La incorporated on the Sr sublattice in Sr4Hf3SnO12 (space group P-1) (Wyckoff position 2i (0.5, 0.03, 0.25), at the chemical potential limit that most favours the defect) was studied in r2SCAN with HSE06 band edges, where its defect formation energy at mid-gap equals -0.24 eV.
Within r2SCAN with HSE06 band edges, Ge vacancy in Zn2GeSiN4 (space group P21) (in equilibrium with the phases into which the crystal would decompose) is found to have a defect formation energy at mid-gap of 7.17 eV.
Cl incorporated on the Te sublattice in cubic CdTe (in the growth environment that most promotes this defect) was studied in r2SCAN+rVV10 with HSE06 band edges (remark: further charges may be stable), where its defect formation energy at mid-gap equals 0.51 eV.
Within r2SCAN with HSE06 band edges, Li on Mg's site in Ag2MgGeO4 (space group I-4) (in equilibrium with the phases into which the crystal would decompose) (remark: further charges may be stable) is found to have a defect formation energy at mid-gap of 0.66 eV.
Within r2SCAN+rVV10 with HSE06 band edges, Sn incorporated on the In sublattice in ordered In0.5Al0.5As (space group R3m) (in the growth environment that most promotes this defect) is found to have a defect formation energy at mid-gap of 0.10 eV.
Li incorporated on the Cd sublattice in Cd3BeTe4 (space group P-43m) (in the growth environment that most promotes this defect) was studied in r2SCAN+rVV10 with HSE06 band edges, where its defect formation energy at mid-gap equals -0.07 eV.
Within r2SCAN+rVV10 with HSE06 band edges, C incorporated on the P sublattice in K5AuP2 (space group P6_3/mmc) (in the growth environment that most promotes this defect) is found to have a defect formation energy at mid-gap of 3.39 eV.
Within r2SCAN with HSE06 band edges, O vacancy in Ba3(VO)2(PO4)4 (space group P-1) (site 2i at 0.47 0.02 0.19, in equilibrium with the phases into which the crystal would decompose) (remark: further charges may be stable) is found to have a defect formation energy at mid-gap of 0.44 eV.
Nb incorporated on the Th sublattice in TlCuThSe3 (space group Cmcm) (in the growth environment that most promotes this defect) was studied in r2SCAN+rVV10 with HSE06 band edges, where its defect formation energy at mid-gap equals 1.02 eV.
A Ca interstitial in Ca11Al14O32 (space group C2) (in the growth environment that most promotes this defect) was studied in r2SCAN with HSE06 band edges (remark: further charges may be stable; Its formation energy is below zero at every Fermi level, so either the crystal takes up this defect in bulk, or a competing phase that would limit it isn't listed), where its defect formation energy at mid-gap equals -4.51 eV.
A B monovacancy in Bi3(TeO6)(BO3) (space group P6_3) (in the growth environment that most promotes this defect) was studied in r2SCAN with HSE06 band edges, where its defect formation energy at mid-gap equals 1.73 eV.
Te on Cd's site in CdZnTe2 (space group I-42d) (in the growth that favours it most) was studied in r2SCAN+rVV10 with HSE06 band edges, where its defect formation energy at mid-gap equals 1.51 eV.
Within r2SCAN+rVV10 with HSE06 band edges, Li incorporated on the Mg sublattice in MgZn2Te3 (space group Cc) (in the growth environment that most promotes this defect) is found to have a defect formation energy at mid-gap of -0.11 eV.
Within r2SCAN+rVV10 with HSE06 band edges, Cl incorporated on the O sublattice in BiCuO2 (space group P2_1/m) (Wyckoff 2e, fractional coordinates (0.8, 0.25, 0.92), defect formation energy minimized over allowed chemical potentials) is found to have a defect formation energy at mid-gap of 1.75 eV.
Within r2SCAN with HSE06 band edges, F on O's site in BaNb2O4 (space group Pbcm) (site 4d at 0.49 0.85 0.25, in the growth that favours it most) is found to have a defect formation energy at mid-gap of 1.24 eV.
Within r2SCAN+rVV10 with HSE06 band edges, P incorporated on the Si sublattice in AgGaSiSe4 (space group I-4) (in the growth environment that most promotes this defect) is found to have a defect formation energy at mid-gap of 0.86 eV.
Within r2SCAN+rVV10 with HSE06 band edges, F incorporated on the Te sublattice in BiTeI (space group P2_1/m) (host decomposition products as atomic reservoirs) (remark: further charges may be stable) is found to have a defect formation energy at mid-gap of 0.96 eV.
Within r2SCAN with HSE06 band edges, interstitial H in Lu3Ga5O12 (space group Ia-3d) (in the growth that favours it most) is found to have a defect formation energy at mid-gap of 0.70 eV.
P on Si's site in HP2-SiS2 (space group P21/c) (site 4e at 0.2 0.13 0.66, in the growth that favours it most) was studied in r2SCAN with HSE06 band edges, where its defect formation energy at mid-gap equals 0.66 eV.
Within r2SCAN with HSE06 band edges, Zr incorporated on the Nd sublattice in NdMoO4Br (space group P-1) (Wyckoff position 2i (0.1, 0.36, 0.23), at the chemical potential limit that most favours the defect) (remark: further charges may be stable) is found to have a defect formation energy at mid-gap of 1.44 eV.
A Si monovacancy in ordered Ge0.4375Si0.5625 (space group Pm) (1a site at x = 0.13, y = 0, z = 0.12, growth conditions giving the lowest defect formation energy) was studied in r2SCAN with HSE06 band edges, where its defect formation energy at mid-gap equals 3.04 eV.
Within r2SCAN with HSE06 band edges, In incorporated on the Si sublattice in MgSi2B12 (space group Pnma) (4c site (0.08, 0.25, 0.87), most favorable growth conditions for this defect) (remark: further charges may be stable) is found to have a defect formation energy at mid-gap of 3.10 eV.
Interstitial O in beta-Li3TaO4 (space group C2/c) (in the growth that favours it most) was studied in r2SCAN with HSE06 band edges, where its defect formation energy at mid-gap equals 2.64 eV.
Si on P's site in RhSbP (space group P21/c) (in the growth that favours it most) was studied in r2SCAN with HSE06 band edges, where its defect formation energy at mid-gap equals 0.72 eV.
Within r2SCAN+rVV10 with HSE06 band edges, Dy incorporated on the Cd sublattice in stannite Ag2CdSnS4 (in the growth environment that most promotes this defect) is found to have a defect formation energy at mid-gap of 1.06 eV.
Within r2SCAN with HSE06 band edges, Nd incorporated on the Sr sublattice in SrSnO3 (space group Cmcm) (in the growth environment that most promotes this defect) is found to have a defect formation energy at mid-gap of -0.67 eV.
A S monovacancy in CuCdGaS3 (space group Cm) (2a site at x = 0.51, y = 0, z = 0.23, growth conditions giving the lowest defect formation energy) was studied in r2SCAN with HSE06 band edges, where its defect formation energy at mid-gap equals 1.48 eV.
Within r2SCAN with HSE06 band edges, Zn on Mg's site in MgZn3O4 (space group Cm) (in the growth that favours it most) (remark: Its formation energy is below zero at every Fermi level, so either the crystal takes up this defect in bulk, or a competing phase that would limit it isn't listed) is found to have a defect formation energy at mid-gap of -0.11 eV.
Cl incorporated on the O sublattice in SrO2 (space group C2/c) (host decomposition products as atomic reservoirs) was studied in r2SCAN with HSE06 band edges, where its defect formation energy at mid-gap equals 1.77 eV.
Within r2SCAN+rVV10 with HSE06 band edges, F on S's site in SrY2S4 (space group Cmcm) (site 4c at 0 0.45 0.25, in the growth that favours it most) is found to have a defect formation energy at mid-gap of -0.54 eV.
Li incorporated on the Zn sublattice in Mg2ZnTe3 (space group Cc) (in the growth environment that most promotes this defect) was studied in r2SCAN+rVV10 with HSE06 band edges (remark: further charges may be stable), where its defect formation energy at mid-gap equals 0.00 eV.
N on Se's site in Cu2CdSnSe2S2 (space group Fmm2) (in the growth that favours it most) was studied in r2SCAN with HSE06 band edges, where its defect formation energy at mid-gap equals 3.00 eV.